{"compound": "NbMo", "space_group": "Cmme, No. 67", "method": "DFT-PBEsol", "cell volume (Z = 4) [Å³]": 130.5}
{"compound": "AgCuAl2Te4", "space_group": "I-42m, No. 121", "method": "DFT (LDA)", "cell volume [Å³]": 446.0, "number of atoms in the cell": 16}
{"compound": "TiSiC2", "space_group": "P63mc, No. 186", "method": "DFT-r2SCAN", "cell volume (8 atoms) [Å³]": 93.42}
{"compound": "BiInSe3", "space_group": "Pnma, No. 62", "method": "PET-MAD-S 1.6 (machine-learned potential)", "cell volume (20 atoms) [Å³]": 563.3}
{"compound": "YAlF6", "space_group": "Fm-3m, No. 225", "method": "DFT-r2SCAN", "cell volume (Z = 4) [Å³]": 502.1, "volume per atom [Å³]": 15.69}
{"compound": "HfPt5Si", "space_group": "P4/mmm, No. 123", "method": "DFT-r2SCAN", "cell volume (7 atoms) [Å³]": 111.5, "volume per atom [Å³]": 15.93}
{"compound": "MnCoNiMg", "space_group": "F-43m, No. 216", "method": "DFT-PBEsol", "cell volume (16 atoms) [Å³]": 192.2}
{"compound": "Nb2B2C", "space_group": "P63/mmc", "method": "r²SCAN+rVV10", "cell volume (Z = 2) [Å³]": 101.4}
{"compound": "Sn2TeS3", "space_group": "R-3m", "method": "PBEsol+D3(BJ)", "cell volume (hexagonal axes) [Å³]": 870.5, "number of atoms in the cell": 36, "volume per atom [Å³]": 24.18}
{"compound": "TaNb2Ru9", "space_group": "Cmmm, No. 65", "method": "DFT-PBEsol", "cell volume [Å³]": 342.9, "number of atoms in the cell": 24, "volume per atom [Å³]": 14.29}
{"compound": "Ru2Ga3", "space_group": "I4/mmm", "method": "optB88-vdW", "cell volume (10 atoms) [Å³]": 145.1}
{"compound": "ordered Ga0.5Al0.5Te", "space_group": "Pna21, No. 33", "method": "r²SCAN+D4", "cell volume [Å³]": 495.4, "number of atoms in the cell": 16, "volume per atom [Å³]": 30.96}